Computed values

Within GGA-PBEsol, Ni8Pd (I4/mmm) is found to have an electron-phonon coupling strength in the minority spin channel of 0.33 and a spin-resolved λtr for the minority channel of 0.37.
TiIrPtZn (I-4m2) was studied in r²SCAN, where its λe-ph equals 0.24, its share of the total EPC constant due to the three lowest-frequency phonon branches equals 39 %, its critical temperature for superconductivity equals 0.00 K, its Tc (anisotropic) equals 0.00 K, its Sommerfeld constant γ including the electron-phonon factor (1 + λ) equals 3.8 mJ/(K² mol of formula units) and its spin-summed density of states at the Fermi energy equals 0.32 per eV per atom.
Y3NiPt2Zn3 (P-62m) was studied in PBEsol+SOC, where its λe-ph equals 0.55, its share of the total EPC constant due to the three lowest-frequency phonon branches equals 21 %, its critical temperature for superconductivity equals 1.5 K, its Tc (anisotropic) equals 1.6 K, its critical temperature Tc estimated with McMillan's equation equals 1.7 K and its Tc (Allen-Dynes) equals 1.7 K.
TiCoGa5 (P4/mmm) was studied in r²SCAN, where its λe-ph equals 0.41, its share of the total EPC constant due to the three lowest-frequency phonon branches equals 17 %, its critical temperature for superconductivity equals 0.39 K, its Tc (anisotropic) equals 1.2 K, its critical temperature Tc estimated with McMillan's equation equals 0.44 K and its Tc (Allen-Dynes) equals 0.45 K.
Within r²SCAN, Nb4Ni2N (Fd-3m) is found to have a λe-ph of 0.34, a share of the total EPC constant due to the three lowest-frequency phonon branches of 5 %, a critical temperature for superconductivity of 0.00 K, a Tc (anisotropic) of 0.00 K, a Sommerfeld constant γ including the electron-phonon factor (1 + λ) of 12 mJ/(K² mol of formula units) and a spin-summed density of states at the Fermi energy of 0.54 per eV per atom.
Within r²SCAN, Hf2PSe2 (R-3m) is found to have a λe-ph of 0.46, a share of the total EPC constant due to the three lowest-frequency phonon branches of 54 %, a critical temperature for superconductivity of 0.65 K, a Tc (anisotropic) of 0.70 K, a critical temperature Tc estimated with McMillan's equation of 0.74 K and a Tc (Allen-Dynes) of 0.75 K.
CuSi (Immm) was studied in r²SCAN, where its λe-ph equals 0.30, its share of the total EPC constant due to the three lowest-frequency phonon branches equals 38 %, its critical temperature for superconductivity equals 0.00 K, its Tc (anisotropic) equals 0.00 K, its Sommerfeld constant γ including the electron-phonon factor (1 + λ) equals 1.5 mJ/(K² mol of formula units) and its spin-summed density of states at the Fermi energy equals 0.24 per eV per atom.
Within r²SCAN, ErRh2Si2 (I4/mmm) is found to have a λe-ph of 0.34, a share of the total EPC constant due to the three lowest-frequency phonon branches of 26 %, a Tc (superconducting, no 4f moments) of 0.00 K, a Tc (anisotropic gap, no 4f moments) of 0.11 K, a Sommerfeld constant γ including the electron-phonon factor (1 + λ) of 6.9 mJ/(K² mol of formula units) and a spin-summed density of states at the Fermi energy of 0.44 per eV per atom.
TaNb2Mo3 (P4/mmm) was studied in r²SCAN, where its λe-ph equals 0.28, its share of the total EPC constant due to the three lowest-frequency phonon branches equals 21 %, its critical temperature for superconductivity equals 0.00 K, its Tc (anisotropic) equals 0.00 K, its Sommerfeld constant γ including the electron-phonon factor (1 + λ) equals 10 mJ/(K² mol of formula units) and its spin-summed density of states at the Fermi energy equals 0.55 per eV per atom.
Within r²SCAN, DyPtGa (Pnma) is found to have a λe-ph of 0.53, a share of the total EPC constant due to the three lowest-frequency phonon branches of 29 %, a Tc (superconducting, no 4f moments) of 0.88 K, a Tc (anisotropic gap, no 4f moments) of 0.90 K, a critical temperature Tc from McMillan's formula with 4f magnetism ignored of 1.0 K and a superconducting transition temperature from the Allen–Dynes equation without 4f moments of 1.0 K.
L10 PtZn (P4/mmm) was studied in PBEsol+SOC, where its λe-ph equals 0.15, its share of the total EPC constant due to the three lowest-frequency phonon branches equals 78 %, its critical temperature for superconductivity equals 0.00 K, its Tc (anisotropic) equals 0.00 K, its Sommerfeld constant γ including the electron-phonon factor (1 + λ) equals 1.2 mJ/(K² mol of formula units) and its spin-summed density of states at the Fermi energy equals 0.22 per eV per atom.
hexagonal zirconium monophosphide (P63/mmc) was studied in r²SCAN, where its λe-ph equals 0.25, its share of the total EPC constant due to the three lowest-frequency phonon branches equals 18 %, its critical temperature for superconductivity equals 0.00 K, its Tc (anisotropic) equals 0.00 K, its Sommerfeld constant γ including the electron-phonon factor (1 + λ) equals 1.9 mJ/(K² mol of formula units) and its spin-summed density of states at the Fermi energy equals 0.32 per eV per atom.
Within GGA-PBEsol, FePd6Cu (P4/mmm) is found to have an electron-phonon coupling strength in the minority spin channel of 0.33 and a spin-resolved λtr for the minority channel of 0.36.
Co3Ga2Ge (Cmmm) was studied in GGA-PBEsol, where its electron-phonon coupling strength in the minority spin channel equals 0.13 and its spin-resolved λtr for the minority channel equals 0.16.
In the lab, RhTe2 (phase not stated) shows a superconducting temperature of 1.51 K. Within r²SCAN, 1T-RhTe2 (P-3m1) is found to have a λe-ph of 0.85, a share of the total EPC constant due to the three lowest-frequency phonon branches of 68 %, a critical temperature for superconductivity of 3.9 K, a Tc (anisotropic) of 4.1 K, a critical temperature Tc estimated with McMillan's equation of 4.3 K and a Tc (Allen-Dynes) of 4.5 K.
Within r²SCAN, YMgAl (P-62m) is found to have a λe-ph of 0.10, a share of the total EPC constant due to the three lowest-frequency phonon branches of 23 %, a critical temperature for superconductivity of 0.00 K, a Tc (anisotropic) of 0.00 K, a Sommerfeld constant γ including the electron-phonon factor (1 + λ) of 1.2 mJ/(K² mol of formula units) and a spin-summed density of states at the Fermi energy of 0.16 per eV per atom.